Compound & Symmetry & System & Method & Remark & Result \\
\hline
BaCa3Se4 & P63/mmc & at 300 K & r2SCAN+rVV10 & - & frequency below which heat is carried in 100 nm grains (50%) 82 cm-1; frequency below which heat is carried in 100 nm grains (90%) 130 cm-1 \\
orthorhombic LaGaO3 & - & - & revTPSS & - & elastic constant C33 312 GPa; elastic constant C44 94.3 GPa; elastic constant C66 86.3 GPa \\
Mg3BN3 & P4/mmm & -1.2% uniaxial strain along [001] & DFT (r2SCAN) & doubtful & lattice thermal conductivity along the c axis at 300 K 10.54 W/(m K) \\
Cs2KNbPo4 & I-42m & - & r2SCAN+rVV10 & - & energy above hull 31 meV/atom; cohesive energy 3.12 eV/atom; density 5.59 g/cm³; formation energy with spin-orbit coupling -0.670 eV/atom \\
half-Heusler MgCuSb & - & (110) face & DFT (r2SCAN) & on (110), O next to Mg, H to Sb & barrier to splitting adsorbed H2O in r2SCAN 0.66 eV; transition-state energy for splitting H2O in r2SCAN -0.24 eV \\
Hf3Pd4As4 & Pm & - & r2SCAN+SOC & The undoped crystal's own electrons and holes change the coefficient by 10 μV/K or more up to 10²⁰ per cm³ at 300 K, up to 10²⁰ at 600 K and up to 10²¹ at 900 K, and the second set's often at heavier doping and lower temperature too. Those values, of which some even have their sign reversed, hang on the overlap, and on giving electrons and holes the same relaxation time. r2SCAN can close a real gap. HSE06 gives these bands no gap & undoped conductivity over relaxation time (300 K) 15 ×10¹⁸ per Ω m s; undoped conductivity over relaxation time (600 K) 18 ×10¹⁸ per Ω m s; undoped conductivity over relaxation time (900 K) 21 ×10¹⁸ per Ω m s \\
NaAlF4 & Cmcm & - & DFT (r2SCAN) & - & formation energy -3.61 eV/atom \\
Fr2GdAgCl6 & Fm-3m & - & r2SCAN+rVV10 shifted to the HSE06 gap & - & refractive index at long wavelengths 1.72; electronic permittivity 2.96; refractive index at 589 nm 1.74; Abbe number 53; onset of direct absorption at 1 per μm 5.61 eV; calculated onset above band gap 0.47 eV \\
Ag5Zn6Ga & Immm & - & DFT (r2SCAN) & - & mean Bader charge (Ag) -0.27 e; mean Bader charge (Zn) 0.24 e; mean Bader charge (Ga) -0.08 e \\
Ba2CaC6O6N6 & R-3 & - & DFT (r2SCAN) & - & vibrational free energy (50 K) 120 meV/atom; vibrational free energy (100 K) 118 meV/atom; vibrational free energy (200 K) 110 meV/atom; vibrational free energy (298 K) 96 meV/atom; vibrational free energy (600 K) 28 meV/atom; vibrational free energy (1000 K) -109 meV/atom \\
ScZr2Cu & P4mm & - & DFT (r2SCAN) & - & absorption of a small sphere in water (400 to 700 nm) 17 μm²/μm³; absorption of a small sphere in water (700 to 1350 nm) 4.5 μm²/μm³ \\
CeSeF & P63/mmc & - & PBEsol+SOC & - & density of states within about 0.2 eV of the Fermi level 2.892 states/eV per atom; largest spin moment on one atom 0.855 μB; largest orbital moment on one atom, in size 0.935 μB \\
Mg(0001) deposited on B-ended aluminium diboride-structured TaB2(0001) & - & - & r2SCAN+rVV10 & - & work of separation 2.83 J/m²; work of adhesion (at most twice the metal's surface energy) 1.33 J/m²; contact angle 0 degrees; spacing 1.75 Å \\
ordered Sr0.5Ca0.5As & P-62m & electrons in the conduction band & r2SCAN+SOC & The undoped crystal's own electrons and holes change the coefficient by 10 μV/K or more up to 10¹⁸ per cm³ at 300 K, up to 10¹⁹ at 600 K and up to 10²⁰ at 900 K, and the second set's often at heavier doping and lower temperature too. Those values hang on the gap, and on giving electrons and holes the same relaxation time. r2SCAN usually makes a gap too narrow. HSE06 gives these bands a gap of 0.57 eV & Seebeck coefficient at 300 K (doping 1e+18 per cm³) -589 μV/K; Seebeck coefficient at 300 K (doping 1e+19 per cm³) -408 μV/K; Seebeck coefficient at 300 K (doping 1e+20 per cm³) -210 μV/K; Seebeck coefficient at 300 K (doping 1e+21 per cm³) -32 μV/K \\
RbGaTe2 & I4/mcm & - & r2SCAN+rVV10 & - & energy above hull 0.0 meV/atom; cohesive energy 3.06 eV/atom; density 5.08 g/cm³; formation energy with spin-orbit coupling -0.840 eV/atom \\
Sc3HfGeSi7 & Pmm2 & - & DFT (r2SCAN) & - & permittivity at 633 nm (ε1) 1.0; permittivity at 633 nm (ε2) 23 \\